First-principles data

1. Y2Mg3Cu2 [C2/m]: DFT-r2SCAN plasma energy ħω_p 4.38 eV, rms Fermi velocity ⟨v_F²⟩^(1/2) 4.99 ×10⁵ m/s, product of electrical resistivity ρ and carrier mean free path λ 13.9 ×10⁻¹⁶ Ω m², minimum unscreened plasma frequency 3.82 eV, maximum Drude plasma frequency 5.07 eV, ρ_0λ along the best axis 11.0 ×10⁻¹⁶ Ω m²
2. Ni2IrTe4 [C2/m]: DFT-r2SCAN plasma energy ħω_p 3.56 eV, rms Fermi velocity ⟨v_F²⟩^(1/2) 4.43 ×10⁵ m/s, product of electrical resistivity ρ and carrier mean free path λ 18.5 ×10⁻¹⁶ Ω m², minimum unscreened plasma frequency 2.97 eV, maximum Drude plasma frequency 3.82 eV, ρ_0λ along the best axis 15.8 ×10⁻¹⁶ Ω m²
3. Sc2NiZn16 [R3m]: DFT-r2SCAN plasma energy ħω_p 3.45 eV, rms Fermi velocity ⟨v_F²⟩^(1/2) 4.19 ×10⁵ m/s, product of electrical resistivity ρ and carrier mean free path λ 19.0 ×10⁻¹⁶ Ω m², minimum unscreened plasma frequency 3.25 eV, maximum Drude plasma frequency 3.82 eV, ρ_0λ along the best axis 15.7 ×10⁻¹⁶ Ω m²
4. La3Hf2N6 [I4/mmm]: DFT-r2SCAN plasma energy ħω_p 2.07 eV, rms Fermi velocity ⟨v_F²⟩^(1/2) 3.24 ×10⁵ m/s, product of electrical resistivity ρ and carrier mean free path λ 41.9 ×10⁻¹⁶ Ω m², minimum unscreened plasma frequency 0.27 eV, maximum Drude plasma frequency 2.53 eV, ρ_0λ along the best axis 28.2 ×10⁻¹⁶ Ω m²
5. Ca4Sn2N [I4_1/amd]: DFT-r2SCAN plasma energy ħω_p 1.92 eV, rms Fermi velocity ⟨v_F²⟩^(1/2) 2.69 ×10⁵ m/s, product of electrical resistivity ρ and carrier mean free path λ 40.1 ×10⁻¹⁶ Ω m², minimum unscreened plasma frequency 1.78 eV, maximum Drude plasma frequency 2.16 eV, ρ_0λ along the best axis 32.7 ×10⁻¹⁶ Ω m²
6. B2 MgAu [Pm-3m]: DFT-r2SCAN plasma energy ħω_p 9.06 eV, rms Fermi velocity ⟨v_F²⟩^(1/2) 14.4 ×10⁵ m/s, product of electrical resistivity ρ and carrier mean free path λ 8.75 ×10⁻¹⁶ Ω m²
7. YScIn [P63/mmc]: DFT-r2SCAN plasma energy ħω_p 2.77 eV, rms Fermi velocity ⟨v_F²⟩^(1/2) 2.81 ×10⁵ m/s, product of electrical resistivity ρ and carrier mean free path λ 19.9 ×10⁻¹⁶ Ω m², minimum unscreened plasma frequency 2.59 eV, maximum Drude plasma frequency 3.11 eV, ρ_0λ along the best axis 16.6 ×10⁻¹⁶ Ω m²
8. NdNiAl [P-62m]: DFT-r2SCAN plasma energy ħω_p 3.07 eV, rms Fermi velocity ⟨v_F²⟩^(1/2) 3.07 ×10⁵ m/s, product of electrical resistivity ρ and carrier mean free path λ 18.1 ×10⁻¹⁶ Ω m², minimum unscreened plasma frequency 2.45 eV, maximum Drude plasma frequency 4.03 eV, ρ_0λ along the best axis 10.8 ×10⁻¹⁶ Ω m²
9. Am [P63/mmc]: DFT-r2SCAN plasma energy ħω_p 2.41 eV, rms Fermi velocity ⟨v_F²⟩^(1/2) 2.74 ×10⁵ m/s, product of electrical resistivity ρ and carrier mean free path λ 24.6 ×10⁻¹⁶ Ω m², minimum unscreened plasma frequency 2.29 eV, maximum Drude plasma frequency 2.64 eV, ρ_0λ along the best axis 23.4 ×10⁻¹⁶ Ω m²
10. Sc2MgPt9 [P4/mmm]: DFT-r2SCAN plasma energy ħω_p 4.86 eV, rms Fermi velocity ⟨v_F²⟩^(1/2) 4.21 ×10⁵ m/s, product of electrical resistivity ρ and carrier mean free path λ 9.78 ×10⁻¹⁶ Ω m², minimum unscreened plasma frequency 4.20 eV, maximum Drude plasma frequency 5.16 eV, ρ_0λ along the best axis 8.70 ×10⁻¹⁶ Ω m²
11. LaAm5N6 [C2/m]: DFT-r2SCAN plasma energy ħω_p 1.54 eV, rms Fermi velocity ⟨v_F²⟩^(1/2) 1.35 ×10⁵ m/s, product of electrical resistivity ρ and carrier mean free path λ 30.3 ×10⁻¹⁶ Ω m², minimum unscreened plasma frequency 1.47 eV, maximum Drude plasma frequency 1.64 eV, ρ_0λ along the best axis 27.3 ×10⁻¹⁶ Ω m²
12. Pd4Al3Si [R3]: DFT-r2SCAN plasma energy ħω_p 4.55 eV, rms Fermi velocity ⟨v_F²⟩^(1/2) 7.61 ×10⁵ m/s, product of electrical resistivity ρ and carrier mean free path λ 18.9 ×10⁻¹⁶ Ω m², minimum unscreened plasma frequency 4.51 eV, maximum Drude plasma frequency 4.63 eV, ρ_0λ along the best axis 18.3 ×10⁻¹⁶ Ω m²
13. Sr2Pd4ZnSb3 [P-4m2]: DFT-r2SCAN plasma energy ħω_p 4.19 eV, rms Fermi velocity ⟨v_F²⟩^(1/2) 5.99 ×10⁵ m/s, product of electrical resistivity ρ and carrier mean free path λ 17.7 ×10⁻¹⁶ Ω m², minimum unscreened plasma frequency 3.15 eV, maximum Drude plasma frequency 4.62 eV, ρ_0λ along the best axis 14.5 ×10⁻¹⁶ Ω m²
14. AgMnS2 [Cm]: DFT-r2SCAN plasma energy ħω_p 2.10 eV, rms Fermi velocity ⟨v_F²⟩^(1/2) 3.57 ×10⁵ m/s, product of electrical resistivity ρ and carrier mean free path λ 42.3 ×10⁻¹⁶ Ω m², minimum unscreened plasma frequency 1.50 eV, maximum Drude plasma frequency 2.55 eV, ρ_0λ along the best axis 30.1 ×10⁻¹⁶ Ω m²
15. La2Pd3AuZn4 [P-4m2]: DFT-r2SCAN plasma energy ħω_p 4.59 eV, rms Fermi velocity ⟨v_F²⟩^(1/2) 5.42 ×10⁵ m/s, product of electrical resistivity ρ and carrier mean free path λ 13.5 ×10⁻¹⁶ Ω m², minimum unscreened plasma frequency 3.78 eV, maximum Drude plasma frequency 4.95 eV, ρ_0λ along the best axis 11.4 ×10⁻¹⁶ Ω m²
16. Ca3ScGa4 [P4/mmm]: DFT-r2SCAN plasma energy ħω_p 4.82 eV, rms Fermi velocity ⟨v_F²⟩^(1/2) 6.48 ×10⁵ m/s, product of electrical resistivity ρ and carrier mean free path λ 15.2 ×10⁻¹⁶ Ω m², minimum unscreened plasma frequency 3.86 eV, maximum Drude plasma frequency 5.23 eV, ρ_0λ along the best axis 13.3 ×10⁻¹⁶ Ω m²